Formula  Space group  measured  Theory  Result
Ba6AmO8  Fm-3m  -  DFT (r2SCAN)  abs(m_spin) on Am (SOC) 4.42 μB; net spin magnetic moment including spin–orbit interaction 4.84 μB per formula unit
W4Na2O13  P-1  formation enthalpy = -4157.6 kJ/mol (298 K)  DFT (r2SCAN)  formation energy -2.33 eV per atom
Mg2ZrZn6  P6/mmm  -  DFT (r2SCAN)  D(EF) 0.48 per eV per atom
Ni2Ge  P6_3/mmc  -  HISS  N(E) within ~0.4 eV of EF 0.354 states/eV per atom
Mn3Sr4O10  Cmce  -  hybrid DFT (HSE06)  electronic contribution to the dielectric constant 4.54; refraction index 2.13; birefringence magnitude 0.146; sub-gap reflectivity R 0.130; electronic polarizability volume 27.6 Å³ per formula unit
SnPdHf  P6_3mc  -  DFT (r2SCAN)  unscreened Drude plasma frequency ħω_p 2.00 eV; smallest principal Drude plasma energy ħω_p 1.50 eV; first (lowest) plasmon energy 13.56 eV; percentage of solar radiation absorbed by an opaque slab 51 %; daylight transmission at 10 nm thickness 21 %; spectral width of the indefinite-permittivity range 0.00 eV
PtSr2O4  P-62m  -  DFT (r2SCAN)  crystallographic density Dx 7.48 g/cc; decomposition energy (negative if stable) 78 meV atom⁻¹; E_coh 4.99 eV per atom
Ru5Sc6Si  Cmmm  -  DFT (r2SCAN)  electron-phonon coupling parameter λep 0.23; proportion of the total e-ph coupling strength λ carried by the three lowest-lying branches 24 %; critical temperature for superconductivity 0.00 K; anisotropic Tc 0.00 K; electronic heat capacity coefficient renormalised by electron-phonon coupling 17 mJ/(K² mol of formula units); density of states at the Fermi level for both spins 0.49 per eV per atom